First-principles data

Crystal	Space group	Case	Method	Surface energy [J/m²]
SrCa2Ag	Cmcm	(100) surface, ending in SrCa2Ag over SrCa2Ag	r2SCAN	0.5